According to MACE-MPA-0 (machine-learned potential), CdZn3SSe3 (space group P3m1) (remark: without LO-TO splitting) has an ω_max(Γ) of 294 cm⁻¹.

According to DFT-r2SCAN, Ba4SnSb (space group I4_1/amd) has a C11 of 46.5 GPa, a C12 of 11.8 GPa, a C13 of 11.6 GPa, a C33 of 46.8 GPa, a C44 of 7.5 GPa and a C66 of 7.3 GPa.

At the RPBE level, LaZnGa (space group P63/mmc) (compare: structure) shows a GGA-RPBE energy gap of 0.00 eV.

At the DFT-HSE06 level, the (010) surface of BaC2 (space group C2/c) (9.4 Å film) shows a calculated bandgap energy of 3.2 eV.